Calculated properties

Within r²SCAN+U, In2MnO6Sn [No. 148] is found to have an incompressibility of 116 GPa.

Cr4GaNi15 [No. 123] was studied in r2SCAN, where its incompressibility equals 196 GPa.

Within r2SCAN, Cu2FS [No. 74] is found to have an incompressibility of 52 GPa.

Mg8GeSi3O16 [Pm] was studied in r2SCAN, where its incompressibility equals 129 GPa.

La2AgSn2 [P4/mbm] was studied in PBEsol, where its incompressibility equals 63 GPa.

Within r2SCAN, B2GeO8Tb2 [No. 60] is found to have an incompressibility of 151 GPa.

AlGe4Ni2Y4 [No. 12] was studied in r2SCAN, where its incompressibility equals 98 GPa.

Mn2VF6 [P42/mnm] was studied in r²SCAN+U, where its incompressibility equals 98 GPa.

Ba2Ca3Al5Si5 [P-6m2] was studied in r2SCAN, where its incompressibility equals 56 GPa.

Within r2SCAN, AgAu3Cs4 [No. 229] is found to have an incompressibility of 13 GPa.

Within r²SCAN+rVV10, C8H18N3S3V [P21] is found to have an incompressibility of 13 GPa.

Within r²SCAN+rVV10, ordered HgSe0.25S0.75 [No. 31] is found to have an incompressibility of 56 GPa.

Within r2SCAN, Ba2TiO4 [P21/c] is found to have an incompressibility of 70 GPa.

Al2MnSe4TeV [No. 6] was studied in r2SCAN, where its incompressibility equals 27 GPa.

Within r2SCAN, GeS2 [No. 122] is found to have an incompressibility of 24 GPa. In the lab, GeS2 (amorphous) shows a bulk modulus of 13.5 GPa.

Within r2SCAN, BRu2Sn2Sr [No. 123] is found to have an incompressibility of 110 GPa.

Within r2SCAN, C11b CuHf2 is found to have an incompressibility of 126 GPa.

Within r2SCAN, AsCo2LaN [No. 63] is found to have an incompressibility of 139 GPa.

Ba6Co5O15 [P1] was studied in r²SCAN+U, where its incompressibility equals 107 GPa.

Ga4Mg3Pd2 [No. 12] was studied in r2SCAN, where its incompressibility equals 89 GPa.

C9F6NaSc7Ta4W [No. 8] was studied in r2SCAN, where its incompressibility equals 94 GPa.

AgCuZn2 [No. 123] was studied in r2SCAN, where its incompressibility equals 120 GPa.

Within PBEsol, MnMo6Ti [No. 166] is found to have an incompressibility of 256 GPa.

La2SnGe [P21/m] was studied in r2SCAN, where its incompressibility equals 63 GPa.

Within r2SCAN, Hf3NZr [No. 12] is found to have an incompressibility of 135 GPa.

AgCdZr [No. 194] was studied in PBEsol, where its incompressibility equals 109 GPa.

ordered Sr1.25Ca0.75Si [No. 6] was studied in r2SCAN, where its incompressibility equals 36 GPa.

Within r2SCAN, MgTiN2 [R-3m] is found to have an incompressibility of 218 GPa.

Within r2SCAN, In2Pd3Sr2 [No. 12] is found to have an incompressibility of 61 GPa.

Within r2SCAN, Au3BaBi3 [No. 176] is found to have an incompressibility of 48 GPa.

Within EAM (force field), Cu3FePd3Pt [No. 25] is found to have an incompressibility of 145 GPa.

Within EAM (force field), Au5Cu4Pd [No. 65] is found to have an incompressibility of 141 GPa.